DFT results

pyrochlore Dy$_2$O$_7$Tc$_2$ by r2SCAN and HSE06 -> total (electronic + ionic) dielectric constant 20.1
Nb2CdCl6 in C2/m by HSE06+D3(BJ) (remark: without LO-TO splitting) -> top zone-centre optical mode 359 1/cm
CaI$_4$Pb in C2/m, #12 by r2SCAN+rVV10 -> V$_{zz}$(Ca) 0.175 ×10²¹ V/m², calcium electric field gradient (EFG) asymmetry parameter 0.34, size of the Ca NMR quadrupolar coupling C$_Q$ 0.173 MHz, max. NQR freq. (Ca) 0.037 MHz, V$_{zz}$(Pb) 2.00 ×10²¹ V/m², lead electric field gradient (EFG) asymmetry parameter 0.17
Mg$_2$NZr$_2$ in P$\bar{3}$m1, #164 by r2SCAN -> average volume per atom 19.1 A^3/atom
CrNi$_3$Pt$_4$ in I4/mmm, #139 by r2SCAN -> unsigned on-site spin magnetic moment (Cr, w/ SOC) 2.99 μB, unsigned on-site spin magnetic moment (Pt, w/ SOC) 0.24 μB, total spin moment (SOC included) 0.03 μB per formula unit
Bi2InO4Br in P4/mmm by r2SCAN -> formation energy relative to the convex hull 18 meV atom⁻¹, cohesive energy per atom 3.91 eV/atom, ρ$_{calc}$ 8.31 g/cm^3, SOC-corrected formation energy -1.343 eV/atom
K2Co3S4 in Fmmm by r2SCAN -> N$_V$ (300 K) 5.2e+20 per cm³, E(VB) − E(VB−1) in the spin channel of the valence-band maximum 0.00 eV, absolute VBM↑–VBM↓ separation 0.19 eV
Ho$_3$NSe$_3$ in C2/c, #15 by r2SCAN -> elastic stiffness C46 -0.6 GPa
Ge$_2$SiSn in I$\bar{4}$2d, #122 by r2SCAN (remark: signs depend on the cell's orientation) -> Pockels tensor component r$_{63}$ (electronic part) -0.57 pm/V, Pockels tensor component r$_{41}$ (electronic part) -0.58 pm/V
Au$_2$CaIn in P4/mmm, #123 by r2SCAN -> mean density of states in a window of roughly ±0.2 eV centred on E$_F$ 0.350 states/eV per atom, average electron speed at the Fermi level 9.275 10⁵ m/s, polarization-averaged intraband plasma energy 7.207 eV, intraband plasma energy for polarisation parallel to the basal plane 6.630 eV, ħω_p,c 8.241 eV, orientation-averaged ρλ product 10.69 10⁻¹⁶ Ω m²
Se$_3$Tl$_3$Yb in P2$_1$/m, #11 by r2SCAN+rVV10 -> g(E$_F$) 0.41 per eV per atom
AlN$_2$Sc in Pmc2$_1$, #26, $\mathrm{N_{i}}$ center by HSE06 -> ε(1+/2+) − E$_v$ 0.55 eV, E$_c$ − ε(1+/2+) 3.67 eV, ε(0/1+) − E$_v$ 1.09 eV, E$_c$ − ε(0/1+) 3.14 eV, ε(1-/0) − E$_v$ 1.78 eV, E$_c$ − ε(1-/0) 2.44 eV
CeS$_5$Sr$_2$Zn in Cmc2$_1$, #36 by r2SCAN -> formation energy relative to the convex hull 35 meV atom⁻¹, cohesive energy per atom 4.61 eV/atom, ρ$_{calc}$ 4.12 g/cm^3
La$_2$NiRh$_3$Si$_4$ in P$\bar{4}$m2, #115 by r2SCAN -> size of the Ni NMR quadrupolar coupling C$_Q$ 9.13 MHz, max. NQR freq. (Ni) 4.56 MHz
boron nitride in F$\bar{4}$3m, #216, interstitial hydrogen ($\mathrm{H_{i}}$) diffusion, zinc-blende, charge state -1 by r2SCAN -> E$_{mig}$ for 3D diffusion 1.38 eV
CaLi$_2$PaS$_4$ in I$\bar{4}$m2, #119 by r2SCAN -> cohesive energy per atom 4.81 eV/atom, ρ$_{calc}$ 4.01 g/cm^3, SOC-corrected formation energy -1.879 eV/atom